Calculated properties

wulfenite (lead molybdate) was studied in DFT-HSE06, where its calculated E_g^dir equals 4.13 eV. LaFe4Cm3O12 in Pm was studied in DFT-HSE06, where its calculated E_g^dir equals 3.64 eV and its calculated energy gap including spin-orbit interaction equals 3.20 eV.